First-principles data

r2SCAN+SOC predicts that mobile holes (h⁺) in trigonal As₂O₆Tl (P3̄1m) has a highest power factor over relaxation time (300 K) of 23 ×10¹⁰ W/(m K² s), a highest power factor over relaxation time (600 K) of 34 ×10¹⁰ W/(m K² s) and a highest power factor over relaxation time (900 K) of 35 ×10¹⁰ W/(m K² s).
r2SCAN+SOC predicts that electrons in irarsite (IrAsS) (P213) has a highest power factor over relaxation time (300 K) of 6.5 ×10¹⁰ W/(m K² s), a highest power factor over relaxation time (600 K) of 29 ×10¹⁰ W/(m K² s) and a highest power factor over relaxation time (900 K) of 53 ×10¹⁰ W/(m K² s).
HSE06+SOC gives electrons in BaPbO3 (Imma) a highest power factor over relaxation time (300 K) of 2.4 ×10¹⁰ W/(m K² s), a highest power factor over relaxation time (600 K) of 6.9 ×10¹⁰ W/(m K² s) and a highest power factor over relaxation time (900 K) of 12 ×10¹⁰ W/(m K² s).
HSE06+SOC gives electrons in the conduction band of orthorhombic bismuth tantalate (Pnc2) a highest power factor over relaxation time (300 K) of 15 ×10¹⁰ W/(m K² s), a highest power factor over relaxation time (600 K) of 28 ×10¹⁰ W/(m K² s) and a highest power factor over relaxation time (900 K) of 35 ×10¹⁰ W/(m K² s).